{"formula": "Lu4Zr3O12", "sg": "P-1", "xc": "DFT (r2SCAN)", "strongest infrared line [cm-1]": 357, "strongest infrared line's intensity [km/mol]": 2475, "total infrared intensity [km/mol]": 18933, "highest polar longitudinal frequency [cm-1]": 713}
{"formula": "CsRbCd2P2", "sg": "P-3m1", "case": "(11-20) surface, 8.8 Å film", "xc": "HISS", "surface electron affinity [eV]": 2.09}
{"formula": "SrPd2SiAs", "sg": "I4mm", "xc": "DFT (r2SCAN)", "interband ε2 (0.5 eV)": 37, "interband ε2 (0.75 eV)": 19, "interband ε2 (1 eV)": 20, "interband ε2 (1.25 eV)": 16, "interband ε2 (1.5 eV)": 14, "interband ε2 (2 eV)": 11}
{"formula": "SrPbTi2O6", "sg": "I4mm", "xc": "DFT (r2SCAN)", "volume [Å³ per atom]": 12.3}
{"formula": "C49-TiSi2 on Si(001), with segregated Sr", "xc": "DFT (r2SCAN)", "interface energy [J/m²]": 1.35}
{"formula": "AlGaSi2O6", "sg": "P31m", "xc": "MACE-MPA-0+D3(BJ) (machine-learned potential)", "bulk modulus [GPa]": 153}
{"formula": "C24H24N6O8S2Zn", "sg": "P-1", "xc": "r²SCAN+rVV10", "nearest neighbours (Zn–O) [Å]": 2.12}
{"formula": "NpPd2Si2", "sg": "I4/mmm", "case": "237Np Mössbauer resonance", "xc": "DFT (r2SCAN)", "isomer shift against NpAl2 (Np) [mm/s]": 17}
{"formula": "Be2PN3", "sg": "Cc", "xc": "DFT (r2SCAN)", "net magnetic moment [μB per atom]": 0.00}
{"formula": "CrPSe4", "sg": "C2/m", "case": "at 300 K", "xc": "r²SCAN+rVV10", "lattice thermal conductivity [W/(m K)]": 4.7, "isotopically pure lattice thermal conductivity [W/(m K)]": 4.8, "lattice thermal conductivity in 100 nm grains [W/(m K)]": 2.7, "lattice thermal diffusivity [mm²/s]": 2.9, "isochoric heat capacity [MJ/(m³ K)]": 1.61, "heat capacity weighted anharmonic linewidth percent of frequency": 0.88}
{"formula": "Ca4InGe", "sg": "C2/c", "xc": "DFT (r2SCAN)", "reflectance (450 nm) [%]": 44, "reflectance (550 nm) [%]": 54, "reflectance (633 nm) [%]": 60, "reflectance (650 nm) [%]": 60}
{"formula": "Ti5Au", "sg": "C2/m", "xc": "DFT-PBEsol", "remark": "without LO-TO splitting", "highest zone-center phonon frequency [cm⁻¹]": 262}
{"formula": "Te(10-10) (P3121)/As2SO6(001) (P21212)", "xc": "r²SCAN+rVV10", "work of separation [J/m²]": 0.22, "shortest distance across [Å]": 3.17, "interface dipole [eV]": -0.01}
{"formula": "Mo5RuAl2", "sg": "P-4m2", "case": "neutral interstitial C atom (C(i)), 32-atom cell", "xc": "r²SCAN+rVV10", "density of states within about 0.4 eV of the Fermi level [states/eV per atom]": 0.553}
{"formula": "Ru2CoAl3", "sg": "P4/nmm", "case": "neutral interstitial C atom (C(i)), 24-atom cell", "xc": "DFT (r2SCAN)", "density of states within about 0.4 eV of the Fermi level [states/eV per atom]": 0.351}
{"formula": "AgCr3O8", "sg": "C2/m", "xc": "r²SCAN+rVV10", "volume [Å³ per atom]": 12.9}
{"formula": "PaHBr2", "sg": "P63/mmc", "xc": "r²SCAN+rVV10", "formation energy [eV per atom]": -1.28}
{"formula": "InSn2Sb", "sg": "Pmmn", "case": "start: HSE06", "xc": "G0W0 from HSE06 with spin-orbit coupling", "margin of the class by G0W0 [eV]": 0.21, "inversion energy by G0W0 (negative if inverted) [eV]": -0.21, "lasting inversion energy by G0W0 [eV]": -0.21}
{"formula": "MgScIrPb", "sg": "F-43m", "xc": "MACE-MPA-0 (machine-learned potential)", "remark": "without LO-TO splitting", "highest zone-center phonon frequency [cm⁻¹]": 257}
{"formula": "Ca2ZnIn3", "sg": "Pmm2", "xc": "DFT (r2SCAN)", "nearest neighbours (Zn–In) [Å]": 2.69, "nearest neighbours (In–In) [Å]": 2.86, "nearest neighbours (Ca–In) [Å]": 3.25, "nearest neighbours (Ca–Zn) [Å]": 3.30}
{"formula": "Sr2AsBr", "sg": "C2/m", "xc": "DFT (r2SCAN)", "mean electronic relative permittivity": 5.091, "long-wavelength refractive index (mean over directions)": 2.256}
{"formula": "CaCuScTe3", "sg": "P21/m", "xc": "r²SCAN+rVV10", "electrons per atom (filled shells, Te 5p)": 4.9, "band centre from the valence band top (filled shells, Te 5p) [eV]": -2.93}
{"formula": "TlCl2", "sg": "I41/a", "xc": "r²SCAN+rVV10", "density [g/cm³]": 4.99, "energy above competing phases [meV/atom]": 9, "cohesive energy [eV/atom]": 2.68, "experimental value": "density = 4.64 g/cm³ (scheelite type)"}
{"formula": "LaAg2TeO6", "sg": "P21/c", "xc": "DFT (r2SCAN)", "formation energy [eV per atom]": -1.44}